According to r2SCAN+rVV10, interstitial Cl in GeAsTe2 (P4/mmm) (remark: for that concentration alone, with the framework broken) has a binding energy of a single interstitial Cl atom of 0.57 eV.